DFT results

- tetragonal FeSiTh (I41md): r²SCAN degree of spin polarisation of a current flowing in the best direction 57 %, largest altermagnetic splitting between spin-up and spin-down bands 0.63 eV, average AM spin splitting 0.117 eV, energy by which the lowest altermagnetic ordering is favored over its best non-AM competitor 46.6 meV per magnetic atom